Simulation summary

1. La$_{2}$Be$_{3}$B$_{6}$O$_{15}$ (Cc): HSE06 with spin-orbit coupling minimum direct gap minus fundamental gap from HSE06 with spin-orbit coupling 0.08 eV, E$_{g}$(HSE06) − E$_{g}$(HSE06+SOC) -0.01 eV